Computed values

## Ni$_{2}$PtRh [I4/mmm, no. 139]
r²SCAN results
unit cell volume: 102.2 Å³
number of formula units Z: 2

## Al$_{4}$Se$_{11}$Si$_{2}$Te$_{3}$Tl$_{8}$ [P1, no. 1]
r2SCAN+rVV10 results
unit cell volume (28 atoms): 842.8 Å³
volume per atom: 30.10 Å³

## K$_{4}$P$_{2}$S$_{6}$ [C2/m, no. 12]
r²SCAN results
unit cell volume: 750.5 Å³
number of atoms in the cell: 24

## ferroelectric LiO$_{3}$Ta [R3c, no. 161]
r²SCAN results
unit cell volume (hexagonal axes): 315.7 Å³
number of formula units Z: 6

## AsIn$_{6}$P$_{4}$Sb [C222, no. 21]
GGA-PBEsol results
unit cell volume (Z = 2): 653.7 Å³

## Au$_{3}$Pd$_{4}$V [Fmmm, no. 69]
r²SCAN results
unit cell volume (Z = 4): 505.4 Å³
volume per atom: 15.79 Å³

## PbSSnTe [Pmm2, no. 25]
GGA-PBEsol results
unit cell volume (Z = 2): 228.0 Å³
volume per atom: 28.49 Å³

## AsNb$_{2}$P [Imm2, no. 44]
MACE-MPA-0 (machine-learned potential) results
unit cell volume (8 atoms): 132.0 Å³
volume per atom: 16.50 Å³